Crystal	Space group	Method	Result
NaTlSe2	P-6m2, No. 187	ωB97X	cell volume V (4 atoms) 126.4 Å³
BiCu15MgZn8Ge7S32	P-4	r²SCANh	conventional cell volume (Z = 1) 1220 Å³; volume per atom 19.06 Å³
Al4P2AsSb	P-42m	DFT (PBE)	unit cell volume 189.2 Å³; number of formula units Z 1
Zr10Sn7	P-31m, No. 162	PET-OMat-S (machine-learned potential)	unit cell volume 388.4 Å³; number of formula units Z 1; volume per atom 22.85 Å³
La2NiCu	Fm-3m, No. 225	DFT (r2SCAN)	unit cell volume (16 atoms) 370.1 Å³; volume per atom 23.13 Å³
NbCo2CdP3	Pm, No. 6	r²SCAN+rVV10	cell volume V 997.5 Å³; number of formula units Z 10; volume per atom 14.25 Å³
IrRh3	Cmmm, No. 65	DFT-LDA	cell volume 107.3 Å³; number of formula units Z 2
MgZrIn6	P4/mmm	DFT-LDA	unit cell volume (Z = 1) 174.2 Å³
cesium lithium chromate	F-43m, No. 216	AM05	unit cell volume (28 atoms) 537.6 Å³
MgCd2ZnO4	Cm, No. 8	PBEsol+D3(BJ)	cell volume 217.5 Å³; number of atoms in the cell 16
Sc3ZrPd4	R-3m	DFT (r2SCAN)	unit cell volume (hexagonal axes, Z = 3) 435.8 Å³
LiNd2AgP4	P-4m2, No. 115	DFT (PBE)	unit cell volume 151.9 Å³; number of formula units Z 1; volume per atom 18.99 Å³
Hf3RuZn2	P4/mmm, No. 123	PET-OMAD-S (machine-learned potential)	cell volume 102.9 Å³; number of atoms in the cell 6
Cu2HgSiSeTe3	P1, No. 1	DFT (PBEsol)	unit-cell volume 208.7 Å³; number of formula units Z 1
PbIn2S4	Pnma	DFT (r2SCAN)	cell volume V (Z = 4) 632.5 Å³
Li2HfWO6	R3, No. 146	DFT (PBE)	unit cell volume (hexagonal axes) 326.1 Å³; number of atoms in the cell 30